r2SCAN predicts that Ca3Co5Al2Si5 [Imm2] has a ρ of 4.32 g/cc, an energy above the convex hull of competing phases of 177 meV/atom, a crystal binding energy relative to isolated atoms of 4.41 eV/atom and a density of states at the Fermi energy of 0.47 per eV per atom.
r2SCAN+U predicts that CrIrO₄ [#65] has a volume-normalised absorption cross-section of a small spherical particle in water over 400–700 nm of 12 μm²/μm³ and a volume-normalised absorption cross-section of a small spherical particle in water over 700–1350 nm of 11 μm²/μm³.
r2SCAN+rVV10 predicts that a neutral V_Te center in Ca₃Bi₂Te₆ [#166] (6c site (0, 0, 0.19), under Te-rich conditions) has a defect formation energy (no ionic relaxation) of 2.28 eV and a ΔM_tot of 0.0 μB.
r2SCAN predicts that LaNiIn₄ [#63] has a Re(ε) at 633 nm of -7.0 and an imaginary part of the relative permittivity at 633 nm of 23.
r2SCAN+U predicts that TlCuAsO₄ [#15] has an average net Bader charge per Tl atom of 0.80 e, an average net Bader charge per Cu atom of 1.23 e, an average net Bader charge per As atom of 2.79 e and an average net Bader charge per O atom of -1.20 e.
HSE06 with spin–orbit coupling predicts that holes in Ca3Ga4O9 [Cmm2] (remark: The holes are so heavy that they may hop rather than move in bands, which the calculation assumes) has a Seebeck coefficient at room temperature and a carrier concentration of 1e+18 cm⁻³ of 649 μV K⁻¹, a Seebeck coefficient at room temperature and a carrier concentration of 1e+19 cm⁻³ of 450 μV K⁻¹, a Seebeck coefficient at room temperature and a carrier concentration of 1e+20 cm⁻³ of 252 μV K⁻¹ and a Seebeck coefficient at room temperature and a carrier concentration of 1e+21 cm⁻³ of 50 μV K⁻¹.
r2SCAN gives Eu2Ge [Pnma] an electric field gradient V_zz at Ge of 1.43 ×10²¹ V/m², an asymmetry parameter of the electric field gradient at Ge of 0.25, a Ge quadrupolar coupling magnitude of 6.80 MHz and a frequency of the uppermost Ge NQR line of 1.13 MHz.
HSE06 predicts that Ba(AsF6)2 [P1] has a high-frequency relative permittivity of 2.00, a refractive index (RI) of 1.42, a double refraction of 0.012, a sub-gap reflectivity R of 0.030 and an optical polarizability of 12.6 Å³ per formula unit.
PBEsol predicts that the (110) surface of TiTaW₂ [#216] (t_film = 4.5 Å) has a WF of 4.56 eV.
r2SCAN gives Pt₂Ag₃ [#6] an average net Bader charge per Pt atom of -0.25 e and an average net Bader charge per Ag atom of 0.16 e.
r2SCAN+rVV10 gives Cr(O2)F4 [P-1] an E_above_hull of 63 meV/atom, a crystal binding energy relative to isolated atoms of 3.77 eV/atom and a ρ of 2.92 g/cc.
PBEsol predicts that NaBaLaBr₆ [#143] ((0001) biaxial strain, ε = -1%) has an average volume per atom of 29.4 Å3/atom.
r2SCAN+rVV10 predicts that the trigonal Sb₂Te(0001)/fcc nickel(111) interface has an interface separation energy of 1.83 J/m^2, a shortest interatomic distance across the interface of 2.56 angstrom and a contact potential of -0.823 eV.
r2SCAN+rVV10 shifted to the HSE06 gap gives C10H17NO3 [P21] a lowest photon energy with direct absorption coefficient α_dir ≥ 1 μm⁻¹ of 6.64 eV, a calculated absorption onset relative to the band gap of 0.28 eV, a lowest photon energy with direct absorption coefficient α_dir ≥ 10 μm⁻¹ of 6.84 eV, an absorption coefficient at 589 nm from direct transitions of 0.00 per μm and a photovoltaic efficiency limit of a 0.5 μm film from direct optical transitions of 0.0 %.
PET-OMAD-S (machine-learned potential) gives AsB₃O₆ [#5] a K_0 of 56 GPa.
the RPA on the volume (on r2SCAN's orbitals) gives CsAgI2 [I4/mcm] a V_0 (RPA) of 38.61 Å3/atom.
r2SCAN gives CaCuMg₆O₈ [#123] a net magnetic moment μ of 0.00 μ_B/atom.
r2SCAN gives Ti₄Fe₃Pd [#123] a ρλ product along the least favorable axis of 11.1 ×10⁻¹⁶ Ω m² and a transport spin polarization P_t of 69 %.
r2SCAN with spin–orbit coupling gives n-type carriers in YTOS (Y₂Ti₂O₅S₂) [#139] (remark: The undoped crystal's own electrons and holes change the coefficient by 10 μV/K or more up to 10¹⁸ per cm³ at 900 K, and the second set's often at heavier doping and lower temperature too. Those values hang on the gap, and on giving electrons and holes the same relaxation time. r2SCAN usually makes a gap too narrow. HSE06 gives these bands a gap of 1.91 eV) a (PF/τ)_max (300 K) of 9.7 ×10¹⁰ W/(m K² s), a (PF/τ)_max (600 K) of 19 ×10¹⁰ W/(m K² s) and a (PF/τ)_max (900 K) of 27 ×10¹⁰ W/(m K² s).
r2SCAN gives ZrMoP [P-62m] an electric field gradient V_zz at Zr of 4.80 ×10²¹ V/m², an asymmetry parameter of the electric field gradient at Zr of 0.79, a Zr quadrupolar coupling magnitude of 20.4 MHz, a frequency of the uppermost Zr NQR line of 5.59 MHz, an electric field gradient V_zz at Mo of 4.42 ×10²¹ V/m² and an asymmetry parameter of the electric field gradient at Mo of 0.10.
HSE06 predicts that a V_Cu center in SrCu₂GeS₄ [#154] has a trap level E_t − E_v (-1/0) of 0.08 eV and a trap depth E_c − E_t (-1/0) of 2.31 eV.
revTPSS gives V2Pd [P4/nmm] a 589 nm reflectivity of 64.05 %, a refractive index n (λ = 589 nm) of 3.531, an extinction coefficient κ (λ = 589 nm) of 4.331, a refractive index n (λ = 193 nm) of 0.955 and an extinction coefficient κ (λ = 193 nm) of 2.352.
r2SCAN+rVV10 gives RbTl₂BSe₃ [#11] an electric field gradient V_zz at Rb of -1.78 ×10²¹ V/m², an asymmetry parameter of the electric field gradient at Rb of 0.96, a Rb quadrupolar coupling magnitude of 5.76 MHz, a frequency of the uppermost Rb NQR line of 3.29 MHz, an electric field gradient V_zz at Tl of 10.3 ×10²¹ V/m² and an asymmetry parameter of the electric field gradient at Tl of 0.93.
r2SCAN+rVV10 gives Ho₆MnTe₂ [#189] (remark: 4f levels left out) a DOS at E_F with SOC of 0.57 per eV per atom.